DFT results

Calculations on the barium strontium oxide BaSrO2 [P-6m2, #187] with rigid-ion Morse (force field) yield a unit-cell volume of 75.73 Å³, a number of formula units Z of 1 and a volume per atom of 18.93 Å³.

With PBE, we obtain for RhNiCu [I4mm] a unit-cell volume of 75.36 Å³ and a number of atoms in the cell of 6.